First-principles data

crystal	symmetry	theory	result
Ga₂Al₂GeO₈	C2/m	r2SCAN	most intense Raman peak 845 cm⁻¹; percentage of the total Raman spectral area in the strongest line 22; scattering efficiency of the most intense Raman band 32 ×10⁻⁹ per cm per sr; Raman scattering efficiency dS/dΩ summed over all modes 140 ×10⁻⁹ per cm per sr; mean optical dielectric constant 3.31
NaCaAlF6	P321	r2SCAN	most intense Raman peak 551 cm⁻¹; percentage of the total Raman spectral area in the strongest line 40; scattering efficiency of the most intense Raman band 5.0 ×10⁻⁹ per cm per sr; Raman scattering efficiency dS/dΩ summed over all modes 13 ×10⁻⁹ per cm per sr; mean optical dielectric constant 1.91
LaRu₃B₂	P6/mmm	r2SCAN	most intense Raman peak 508 cm⁻¹
Ta₃Sb(PO₄)₆	R3	r2SCAN	most intense Raman peak 1250 cm⁻¹; percentage of the total Raman spectral area in the strongest line 36; scattering efficiency of the most intense Raman band 360 ×10⁻⁹ per cm per sr; Raman scattering efficiency dS/dΩ summed over all modes 1000 ×10⁻⁹ per cm per sr; mean optical dielectric constant 3.23
Mg2CdTeSe2	Cmc21	r²SCAN+rVV10 and r²SCAN	most intense Raman peak 124 cm⁻¹; percentage of the total Raman spectral area in the strongest line 31; scattering efficiency of the most intense Raman band 150 ×10⁻⁹ per cm per sr; Raman scattering efficiency dS/dΩ summed over all modes 480 ×10⁻⁹ per cm per sr; mean optical dielectric constant 5.16
AgMg₂InTe₄	I4̄2m	r²SCAN+rVV10 and r²SCAN	most intense Raman peak 132 cm⁻¹; percentage of the total Raman spectral area in the strongest line 33; scattering efficiency of the most intense Raman band 2400 ×10⁻⁹ per cm per sr; Raman scattering efficiency dS/dΩ summed over all modes 7200 ×10⁻⁹ per cm per sr; mean optical dielectric constant 6.67
BiGa₂Al(BO₃)₄	C2	r2SCAN	most intense Raman peak 643 cm⁻¹; percentage of the total Raman spectral area in the strongest line 19; scattering efficiency of the most intense Raman band 17 ×10⁻⁹ per cm per sr; Raman scattering efficiency dS/dΩ summed over all modes 94 ×10⁻⁹ per cm per sr; mean optical dielectric constant 3.63
K₂ZnGe₂O₆	C222₁	r2SCAN	most intense Raman peak 813 cm⁻¹; percentage of the total Raman spectral area in the strongest line 29; scattering efficiency of the most intense Raman band 71 ×10⁻⁹ per cm per sr; Raman scattering efficiency dS/dΩ summed over all modes 250 ×10⁻⁹ per cm per sr; mean optical dielectric constant 2.81